At the rev-vdW-DF2 level, CaS₂C₂O₆Br₆ (space group R3̄, No. 148) shows a unit-cell volume (hexagonal axes, Z = 3) of 1031 Å³.
According to MACE-MPA-0 (machine-learned potential), Ti₈Ni₂AgPd (space group I4/mmm, No. 139) has a unit cell volume (24 atoms) of 376.0 Å³.